First-principles data

When SrCaCoF6 in P-31c is calculated with r2SCAN+U, the electron DOS effective mass is 37 mₑ, the effective density of states in the conduction band at 300 K is 5.7e+21 cm⁻³, the energy separation to the next conduction band of the same spin is 0.00 eV, the energy separation to the opposite-spin conduction band minimum is 0.64 eV, the DOS effective mass m*_DOS (holes) is 35 mₑ and the NV (300 K) is 5.2e+21 cm⁻³.

We ran r2SCAN meta-GGA on VSbO4 (vanadium antimonate) in Pnna (remark: has imaginary modes) and found that its electronic dielectric constant is 6.39, its RI is 2.53, its birefringence Δn is 0.224, its R (below Eg) is 0.188, its electronic polarisability is 11.5 Å³ per formula unit and its maximum polar-mode LO frequency ωLO is 896 cm⁻¹.

We ran r2SCAN meta-GGA on B2 TmZn and found that its imaginary part of the dielectric constant due to interband transitions at 0.5 eV is 7.1, its imaginary part of the dielectric constant due to interband transitions at 0.75 eV is 9.2, its imaginary part of the dielectric constant due to interband transitions at 1 eV is 11, its imaginary part of the dielectric constant due to interband transitions at 1.25 eV is 19, its imaginary part of the dielectric constant due to interband transitions at 1.5 eV is 19 and its imaginary part of the dielectric constant due to interband transitions at 2 eV is 18.

When Mn3FeAsP3 in Pm is calculated with r2SCAN meta-GGA (remark: metallic, and in good metals electrons carry most of the heat), the K/G is 0.94, the longitudinal wave velocity is 6.00 km s⁻¹, the sound velocity vT (shear mode) is 3.98 km s⁻¹, the average elastic wave velocity vm is 4.36 km s⁻¹, the TD is 553 K and the κ_min is 1.4 W/mK.

We ran r2SCAN meta-GGA on YCu2Ge2 in I4/mmm and found that its cell volume per atom is 16.7 Å3/atom.

We ran r2SCAN+DMFT at 600 K, paramagnetic on Ba3Fe2Sc2GePO5 in I4mm (double counting: following, bands: r2scan, kelvin: 600) and found that its charge gap of the paramagnetic DMFT solution is 0.0 eV, its long-time local moment from DMFT is 1.58 Bohr magnetons and its DMFT instantaneous local magnetic moment is 2.32 Bohr magnetons.

We ran r2SCAN meta-GGA on ThAsS in P4/nmm and found that its shear elastic modulus is 52.4 GPa, its modulus of elasticity in tension is 135 GPa, its Poisson coefficient is 0.28, its D_calc is 8.31 g/cm³, its B is 103 GPa and its universal elastic anisotropy index is 0.07.

When Tb2OSeF2 in P63/m is calculated with r2SCAN meta-GGA, the static dielectric constant is 13.4.

When Ti4CAs2 in Pbam is calculated with r2SCAN meta-GGA, the density of electronic states at εF is 0.60 per eV per atom.

We ran r2SCAN and r2SCAN+rVV10 on Ba2P7I in P21/m and found that its static dielectric constant is 11.1.

When a-(Al2O3)0.667(ZrO2)0.333 is calculated with r2SCAN meta-GGA (remark: a learned potential made the glass), the static relative permittivity εr is 12.096.

When La4Ru2Ag3 in C2/c is calculated with r2SCAN meta-GGA, the cell volume per atom is 26.3 Å3/atom.

We ran r2SCAN+U on LiUF4 in C2/c and found that its me* is 0.75 mₑ.

When Cu2HfTe3 in C2/m (at 300 K) is calculated with r2SCAN meta-GGA, the lattice component of thermal conductivity (κl) is 2.4 W/mK, the isotopically pure κph is 2.4 W/mK, the phonon thermal conductivity κph in grains of size 100 nm is 1.5 W/mK, the lattice thermal diffusivity is 1.5 mm²/s, the constant-volume volumetric heat capacity ρc_v is 1.60 MJ/(m³ K) and the heat-capacity-weighted mean anharmonic linewidth relative to frequency (%) is 2.3.

We ran r2SCAN+rVV10 on K2RuONBr5 in Pnma and found that its Ru quadrupolar coupling magnitude is 39.5 MHz, its highest nuclear quadrupole resonance frequency of ruthenium is 11.8 MHz, its main component Vzz of the EFG tensor at O is 8.03 ×10²¹ V/m², its asymmetry parameter of the electric field gradient at O is 0.07, its O quadrupolar coupling magnitude is 4.97 MHz and its highest nuclear quadrupole resonance frequency of oxygen is 1.49 MHz.

We ran r2SCAN+rVV10 with HSE06 band edges on a Ga2AsP(100) [zincblende (110)]/AgScO2(01-12) stack and found that its hole barrier from Ga2AsP into AgScO2 is 1.97 eV and its electron barrier from AgScO2 into Ga2AsP is 0.21 eV.